Q: What does PBEsol + spin-orbit coupling give for 1T-CS₂Ta₂?
A: The maximum phonon energy is 81 meV.

Q: What does r2SCAN give for TiCoGa5 [P4/mmm]?
A: The maximum phonon energy is 38 meV.

Q: What does PBEsol + spin-orbit coupling give for TiIrGa [P-62m]?
A: The maximum phonon energy is 41 meV.

Q: What does r2SCAN give for CSi₃Ti₅ [P6₃/mcm, #193]?
A: The maximum phonon energy is 86 meV.